{"compound": "Sr3YSn12", "space_group": "P4/mmm", "method": "r2SCAN", "unscreened free-electron (Drude) plasma energy [eV]": 4.98, "minimum unscreened plasma energy over polarizations [eV]": 4.86, "lowest plasmon excitation energy [eV]": 13.12, "LSPR quality factor −ε′/ε″ (λ = 633 nm)": 1.4, "solar absorptivity of the opaque material [%]": 20, "light transmittance τv of a 10 nm layer [%]": 19}
{"compound": "CaAg8In4", "space_group": "I4/mmm", "method": "r2SCAN", "unscreened free-electron (Drude) plasma energy [eV]": 5.47, "minimum unscreened plasma energy over polarizations [eV]": 5.03, "lowest plasmon excitation energy [eV]": 7.88, "LSPR quality factor −ε′/ε″ (λ = 633 nm)": 1.3, "solar absorptivity of the opaque material [%]": 25, "light transmittance τv of a 10 nm layer [%]": 29}
{"compound": "B2 CuBe", "method": "r2SCAN", "unscreened free-electron (Drude) plasma energy [eV]": 9.73, "lowest plasmon excitation energy [eV]": 3.24, "energy width of the transparent range above the plasmon [eV]": 0.00, "LSPR quality factor −ε′/ε″ (λ = 633 nm)": 12, "solar absorptivity of the opaque material [%]": 9, "light transmittance τv of a 10 nm layer [%]": 58}
{"compound": "rhombohedral YPt4ZnAl2", "space_group": "No. 166", "method": "r2SCAN", "unscreened free-electron (Drude) plasma energy [eV]": 5.30, "minimum unscreened plasma energy over polarizations [eV]": 3.56, "lowest plasmon excitation energy [eV]": 17.06, "LSPR quality factor −ε′/ε″ (λ = 633 nm)": 0.54, "solar absorptivity of the opaque material [%]": 34, "light transmittance τv of a 10 nm layer [%]": 23}
{"compound": "tetragonal FeRu", "space_group": "No. 123", "method": "r2SCAN", "unscreened free-electron (Drude) plasma energy [eV]": 4.23, "minimum unscreened plasma energy over polarizations [eV]": 2.30, "lowest plasmon excitation energy [eV]": 9.25, "LSPR quality factor −ε′/ε″ (λ = 633 nm)": 0.11, "solar absorptivity of the opaque material [%]": 34, "light transmittance τv of a 10 nm layer [%]": 12}
{"compound": "monoclinic Ga2SnBi", "space_group": "No. 11", "method": "r²SCAN+rVV10", "unscreened free-electron (Drude) plasma energy [eV]": 7.79, "minimum unscreened plasma energy over polarizations [eV]": 7.25, "lowest plasmon excitation energy [eV]": 13.68, "LSPR quality factor −ε′/ε″ (λ = 633 nm)": 2.2, "solar absorptivity of the opaque material [%]": 14, "light transmittance τv of a 10 nm layer [%]": 18}
{"compound": "Sc2WRu3", "space_group": "Cmmm", "method": "r2SCAN", "unscreened free-electron (Drude) plasma energy [eV]": 4.07, "minimum unscreened plasma energy over polarizations [eV]": 3.09, "lowest plasmon excitation energy [eV]": 12.25, "solar absorptivity of the opaque material [%]": 43, "light transmittance τv of a 10 nm layer [%]": 14, "width of the energy range where the principal components of Re ε differ in sign [eV]": 0.00}
{"compound": "tetragonal Ta4VSi3", "space_group": "No. 140", "method": "r2SCAN", "unscreened free-electron (Drude) plasma energy [eV]": 2.73, "minimum unscreened plasma energy over polarizations [eV]": 2.66, "lowest plasmon excitation energy [eV]": 20.97, "solar absorptivity of the opaque material [%]": 43, "light transmittance τv of a 10 nm layer [%]": 19, "width of the energy range where the principal components of Re ε differ in sign [eV]": 0.00}
{"compound": "Au6Ge2Bi", "space_group": "C2/m", "method": "r2SCAN", "unscreened free-electron (Drude) plasma energy [eV]": 6.26, "minimum unscreened plasma energy over polarizations [eV]": 5.86, "lowest plasmon excitation energy [eV]": 10.75, "LSPR quality factor −ε′/ε″ (λ = 633 nm)": 0.99, "solar absorptivity of the opaque material [%]": 23, "light transmittance τv of a 10 nm layer [%]": 18}
{"compound": "orthorhombic Mg8Cu2Zn", "space_group": "No. 71", "method": "r2SCAN", "unscreened free-electron (Drude) plasma energy [eV]": 5.74, "minimum unscreened plasma energy over polarizations [eV]": 5.21, "lowest plasmon excitation energy [eV]": 11.69, "LSPR quality factor −ε′/ε″ (λ = 633 nm)": 1.1, "solar absorptivity of the opaque material [%]": 21, "light transmittance τv of a 10 nm layer [%]": 16}
{"compound": "tetragonal EuYRh2B2N2", "space_group": "No. 99", "method": "r2SCAN", "unscreened free-electron (Drude) plasma energy [eV]": 3.52, "minimum unscreened plasma energy over polarizations [eV]": 2.28, "lowest plasmon excitation energy [eV]": 13.31, "solar absorptivity of the opaque material [%]": 52, "light transmittance τv of a 10 nm layer [%]": 35, "width of the energy range where the principal components of Re ε differ in sign [eV]": 0.00}
{"compound": "orthorhombic Ca7Bi3O2", "space_group": "No. 65", "method": "r²SCAN+rVV10", "unscreened free-electron (Drude) plasma energy [eV]": 2.15, "minimum unscreened plasma energy over polarizations [eV]": 0.80, "lowest plasmon excitation energy [eV]": 8.94, "solar absorptivity of the opaque material [%]": 68, "light transmittance τv of a 10 nm layer [%]": 48, "width of the energy range where the principal components of Re ε differ in sign [eV]": 0.00}